Simulation summary

Within r2SCAN, TmCoC$_{2}$ (Amm2, #38) (remark: 4f moments left out) is found to have a total magnetic moment of 0.00 μB/formula unit.
SrIr$_{2}$Be$_{2}$ (I4/mmm, #139) was studied in PBE, where its net moment per formula unit equals 0.00 μB.